{"formula": "Sc3AlO", "sg": "P6_3/mmc", "xc": "DFT-r2SCAN", "ρλ along the worst axis [×10⁻¹⁶ Ω m²]": 24.4, "current spin polarization [%]": 4}
{"formula": "TiV5W6", "sg": "Immm", "xc": "DFT-r2SCAN", "ρλ along the worst axis [×10⁻¹⁶ Ω m²]": 8.02}
{"formula": "CaPd2Bi2", "sg": "P2_1/m", "xc": "DFT-r2SCAN", "ρλ along the worst axis [×10⁻¹⁶ Ω m²]": 38.0}
{"formula": "Ca2Ni4InSn3", "sg": "P-4m2", "xc": "DFT-r2SCAN", "ρλ along the worst axis [×10⁻¹⁶ Ω m²]": 21.1}
{"formula": "MgZn3", "sg": "P63/mmc", "xc": "DFT-r2SCAN", "ρλ along the worst axis [×10⁻¹⁶ Ω m²]": 11.8}
{"formula": "Ti2V4Al3C3", "sg": "C2/c", "xc": "DFT-r2SCAN", "ρλ along the worst axis [×10⁻¹⁶ Ω m²]": 39.8}
{"formula": "Ca2RhAg3", "sg": "R-3m", "xc": "DFT-r2SCAN", "ρλ along the worst axis [×10⁻¹⁶ Ω m²]": 16.7}
{"formula": "Mg12In5Bi2", "sg": "C2/m", "xc": "DFT-r2SCAN", "ρλ along the worst axis [×10⁻¹⁶ Ω m²]": 24.2}